DFT results

| Formula | Space group | System | Method | Remark | Result |
|---|---|---|---|---|---|
| Sc8CN3S3 | R-3m | - | DFT-r2SCAN | - | 450 nm reflectance 24 %; 550 nm reflectance 26 %; 633 nm reflectance 23 %; 650 nm reflectance 25 % |
| Ni9CuO10 | P-1 | - | r2SCAN+U | - | electric field gradient V_zz at Cu -18.7 ×10²¹ V/m²; Cu-site field-gradient asymmetry parameter 0.63; magnitude of the Cu quadrupole coupling constant 99.3 MHz; highest nuclear quadrupole resonance frequency of copper 52.8 MHz |
| ordered RaTe0.5Se0.5 | R-3m | - | r2SCAN+rVV10 | - | theoretical bandgap energy 2.21 eV |
| CuK6Si2O8 | P-1 | - | r2SCAN+U | - | maximum sphere-projected spin moment 0.62 μ_B |
| Al4GaZn4 | I4/mmm | - | DFT-r2SCAN | - | imaginary part of the interband dielectric function at 0.5 eV 134; imaginary part of the interband dielectric function at 0.75 eV 43; imaginary part of the interband dielectric function at 1 eV 21; imaginary part of the interband dielectric function at 1.25 eV 13; imaginary part of the interband dielectric function at 1.5 eV 11; imaginary part of the interband dielectric function at 2 eV 39 |
| Co2Zr13 | P-1 | - | DFT-r2SCAN | - | C45 6.9 GPa; C46 -4.2 GPa; C56 -1.6 GPa |
| MgCrO4 | Cmcm | (011) surface, no spin | r2SCAN+rVV10 | - | surface energy σ 0.70 J/m² |
| Na8Bi2Te | Immm | - | r2SCAN+rVV10 | - | E_hull 17 meV atom⁻¹; cohesive energy 2.16 eV per atom; density 3.86 g/cm³; E_form (SOC) -0.633 eV per atom |
| HgGeAsBr | P3m1 | - | r2SCAN+rVV10 | - | formation energy per atom -0.22 eV per atom |
| PdCoV2 | P4/mmm | - | DFT-r2SCAN | With all its spins parallel, the crystal lies 16 meV per spin above this order in r2SCAN, which is far less than in the model. So its spins don't follow the model, and none of these values can be relied on | mean combined spin moment of each V atom and the polarization it induces 0.80 μ_B; mean combined spin moment of each Co atom and the polarization it induces 1.21 μ_B |
| Bi2OSe2 | Ibam | - | DFT-r2SCAN | - | electric field gradient V_zz at Bi -34.7 ×10²¹ V/m²; Bi-site field-gradient asymmetry parameter 0.15; magnitude of the Bi quadrupole coupling constant 354 MHz; highest nuclear quadrupole resonance frequency of bismuth 58.9 MHz; electric field gradient V_zz at O -2.50 ×10²¹ V/m²; O-site field-gradient asymmetry parameter 0.13 |
| InMg3N3 | R3m | - | DFT-r2SCAN | - | magnetic moment per atom 0.00 Bohr magnetons per atom |